First-principles data

compound & symmetry & theory & result \\
\hline
rhombohedral Eu2SI2 & No. 166 & r2SCAN+rVV10 & size of the S NMR quadrupolar coupling CQ 1.95 MHz; highest nuclear quadrupole resonance frequency of sulfur 0.973 MHz; principal EFG component Vzz at the I site 4.68 ×10²¹ V/m²; η of the EFG at I 0.00; size of the I NMR quadrupolar coupling CQ 77.8 MHz; highest nuclear quadrupole resonance frequency of iodine 23.3 MHz \\
Bi2MnRhO8 & Cmmm & r2SCAN & size of the Mn NMR quadrupolar coupling CQ 29.2 MHz; highest nuclear quadrupole resonance frequency of manganese 8.24 MHz; principal EFG component Vzz at the Rh site -10.6 ×10²¹ V/m²; η of the EFG at Rh 0.97 \\
trigonal MgHfCl6 & No. 163 & r2SCAN+rVV10 & size of the Hf NMR quadrupolar coupling CQ 103 MHz; highest nuclear quadrupole resonance frequency of hafnium 22.0 MHz; principal EFG component Vzz at the Cl site -5.60 ×10²¹ V/m²; η of the EFG at Cl 0.79; size of the Cl NMR quadrupolar coupling CQ 11.1 MHz; highest nuclear quadrupole resonance frequency of chlorine 6.09 MHz \\
monoclinic KTa(AsO4)2 & No. 12 & r2SCAN & size of the Ta NMR quadrupolar coupling CQ 700 MHz; highest nuclear quadrupole resonance frequency of tantalum 140 MHz; principal EFG component Vzz at the As site -13.1 ×10²¹ V/m²; η of the EFG at As 0.17; size of the As NMR quadrupolar coupling CQ 98.5 MHz; highest nuclear quadrupole resonance frequency of arsenic 49.5 MHz \\
tetragonal CaPtAs & No. 109 & r2SCAN & size of the As NMR quadrupolar coupling CQ 29.4 MHz; highest nuclear quadrupole resonance frequency of arsenic 15.1 MHz \\
hexagonal LaNb6Sn6 & No. 191 & r2SCAN & size of the Nb NMR quadrupolar coupling CQ 78.9 MHz; highest nuclear quadrupole resonance frequency of niobium 12.1 MHz \\
Ba3CeMgS6 & R-3c & r2SCAN+rVV10 & size of the S NMR quadrupolar coupling CQ 0.219 MHz; highest nuclear quadrupole resonance frequency of sulfur 0.119 MHz \\
orthorhombic Mg2Ag8Al & No. 71 & r2SCAN & size of the Al NMR quadrupolar coupling CQ 8.21 MHz; highest nuclear quadrupole resonance frequency of aluminum 2.40 MHz \\
orthorhombic Cs5Au2OI & No. 71 & r2SCAN+rVV10 & size of the I NMR quadrupolar coupling CQ 60.8 MHz; highest nuclear quadrupole resonance frequency of iodine 18.2 MHz \\
trigonal LaAlIrO6 & No. 163 & r2SCAN & size of the Al NMR quadrupolar coupling CQ 0.805 MHz; highest nuclear quadrupole resonance frequency of aluminum 0.237 MHz; principal EFG component Vzz at the O site 7.29 ×10²¹ V/m²; η of the EFG at O 0.18; size of the O NMR quadrupolar coupling CQ 4.52 MHz; highest nuclear quadrupole resonance frequency of oxygen 1.35 MHz \\
ScMgSn2 & I4/mmm & r2SCAN & size of the Mg NMR quadrupolar coupling CQ 4.70 MHz; highest nuclear quadrupole resonance frequency of magnesium 1.41 MHz; principal EFG component Vzz at the Sn site -16.4 ×10²¹ V/m²; η of the EFG at Sn 0.00 \\
SrCuSb & I41md & r2SCAN+rVV10 & size of the Cu NMR quadrupolar coupling CQ 47.0 MHz; highest nuclear quadrupole resonance frequency of copper 23.5 MHz; principal EFG component Vzz at the Sb site -10.1 ×10²¹ V/m²; η of the EFG at Sb 0.04; size of the Sb NMR quadrupolar coupling CQ 132 MHz; highest nuclear quadrupole resonance frequency of antimony 39.6 MHz \\